crystal; space group; method; result
ScIr4ZnGa2; P4/mmm; r²SCAN; "Sc 3d projected DOS at the Fermi level (states/eV per Sc atom) 0.13; Ir 5d projected DOS at the Fermi level (states/eV per Ir atom) 0.20; Zn 3d projected DOS at the Fermi level (states/eV per Zn atom) 0.016; Ga 4s projected DOS at the Fermi level (states/eV per Ga atom) 0.019; Ga 4p projected DOS at the Fermi level (states/eV per Ga atom) 0.076"
strontium zinc iron oxide (Sr2ZnFeO6); Fm-3m; r²SCAN+U; "Sr 4d projected DOS at the Fermi level (states/eV per Sr atom) 0.034; Zn 3d projected DOS at the Fermi level (states/eV per Zn atom) 0.17; Fe 3d projected DOS at the Fermi level (states/eV per Fe atom) 0.026; O 2p projected DOS at the Fermi level (states/eV per O atom) 0.70"
ZrCu2Te2Se; C2/m; r²SCAN; "Cu 3d projected DOS at the Fermi level (states/eV per Cu atom) 0.007; Zr 4d projected DOS at the Fermi level (states/eV per Zr atom) 0.075; Te 5s projected DOS at the Fermi level (states/eV per Te atom) 0.00; Te 5p projected DOS at the Fermi level (states/eV per Te atom) 0.023; Se 4p projected DOS at the Fermi level (states/eV per Se atom) 0.003"
Hf-Rh-Pt compound Hf2RhPt9; P4/mmm; r²SCAN; "Hf 5d projected DOS at the Fermi level (states/eV per Hf atom) 0.21; Rh 4d projected DOS at the Fermi level (states/eV per Rh atom) 2.00; Pt 5d projected DOS at the Fermi level (states/eV per Pt atom) 0.59"
Ca-Mg-Zn-Ga compound CaMg2Zn2Ga2; R-3m; r²SCAN; "Ca 3d projected DOS at the Fermi level (states/eV per Ca atom) 0.41; Zn 3d projected DOS at the Fermi level (states/eV per Zn atom) 0.008; Ga 4s projected DOS at the Fermi level (states/eV per Ga atom) 0.011; Ga 4p projected DOS at the Fermi level (states/eV per Ga atom) 0.29"
Ba-Mg-Cu compound BaMg3Cu; Pm-3m; r²SCAN; "Ba 5d projected DOS at the Fermi level (states/eV per Ba atom) 0.71; Cu 3d projected DOS at the Fermi level (states/eV per Cu atom) 0.039"
calcium manganese antimonide (CaMnSb2); P4/nmm; r²SCAN+rVV10; "Ca 3d projected DOS at the Fermi level (states/eV per Ca atom) 0.20; Mn 3d projected DOS at the Fermi level (states/eV per Mn atom) 0.034; Sb 5s projected DOS at the Fermi level (states/eV per Sb atom) 0.014; Sb 5p projected DOS at the Fermi level (states/eV per Sb atom) 0.16"
V-Fe-Pt compound VFe5Pt6; Cmmm; r²SCAN; "V 3d projected DOS at the Fermi level (states/eV per V atom) 0.66; Fe 3d projected DOS at the Fermi level (states/eV per Fe atom) 0.65; Pt 5d projected DOS at the Fermi level (states/eV per Pt atom) 0.20"
ScHfCu2Al4; Amm2; r²SCAN; "Sc 3d projected DOS at the Fermi level (states/eV per Sc atom) 1.03; Hf 5d projected DOS at the Fermi level (states/eV per Hf atom) 1.15; Cu 3d projected DOS at the Fermi level (states/eV per Cu atom) 0.13; Al 3p projected DOS at the Fermi level (states/eV per Al atom) 0.26"
Zr-Au-Zn compound Zr2AuZn3; Fmmm; r²SCAN; "Zr 4d projected DOS at the Fermi level (states/eV per Zr atom) 1.09; Au 5d projected DOS at the Fermi level (states/eV per Au atom) 0.10; Zn 3d projected DOS at the Fermi level (states/eV per Zn atom) 0.016"
Ba-Ag-Ga-Al compound Ba2AgGa3Al4; P-4m2; r²SCAN; "Ba 5d projected DOS at the Fermi level (states/eV per Ba atom) 0.41; Ag 4d projected DOS at the Fermi level (states/eV per Ag atom) 0.075; Ga 4s projected DOS at the Fermi level (states/eV per Ga atom) 0.017; Ga 4p projected DOS at the Fermi level (states/eV per Ga atom) 0.27; Al 3p projected DOS at the Fermi level (states/eV per Al atom) 0.32"
palladium gold antimonide (Pd4Au3Sb2); C2/m; r²SCAN; "Pd 4d projected DOS at the Fermi level (states/eV per Pd atom) 0.22; Au 5d projected DOS at the Fermi level (states/eV per Au atom) 0.091; Sb 5s projected DOS at the Fermi level (states/eV per Sb atom) 0.065; Sb 5p projected DOS at the Fermi level (states/eV per Sb atom) 0.38"
W-Pt-Zn compound WPt2Zn; P4/mmm; r²SCAN; "W 5d projected DOS at the Fermi level (states/eV per W atom) 0.84; Pt 5d projected DOS at the Fermi level (states/eV per Pt atom) 0.36; Zn 3d projected DOS at the Fermi level (states/eV per Zn atom) 0.009"
Zr-Nb-Rh compound ZrNbRh6; P63/mmc; r²SCAN; "Zr 4d projected DOS at the Fermi level (states/eV per Zr atom) 0.38; Nb 4d projected DOS at the Fermi level (states/eV per Nb atom) 0.41; Rh 4d projected DOS at the Fermi level (states/eV per Rh atom) 0.69"
ThNbC2; Pnma; r²SCAN; "Th 6d projected DOS at the Fermi level (states/eV per Th atom) 0.31; Th 5f projected DOS at the Fermi level (states/eV per Th atom) 0.18; Nb 4d projected DOS at the Fermi level (states/eV per Nb atom) 0.47; C 2p projected DOS at the Fermi level (states/eV per C atom) 0.13"
Fe6ZnGe; P-6m2; r²SCAN; "Fe 3d projected DOS at the Fermi level (states/eV per Fe atom) 0.51; Zn 3d projected DOS at the Fermi level (states/eV per Zn atom) 0.008; Ge 4s projected DOS at the Fermi level (states/eV per Ge atom) 0.037; Ge 4p projected DOS at the Fermi level (states/eV per Ge atom) 0.37"